DFT results

Task: estimate the PBE result for K2EuSiSe5 [No. 14].
Answer: spin moment at the Eu site 6.75 μ_B

Q: What does B3LYP give for rock-salt EuS?
A: The spin moment at the Eu site is 6.89 μ_B.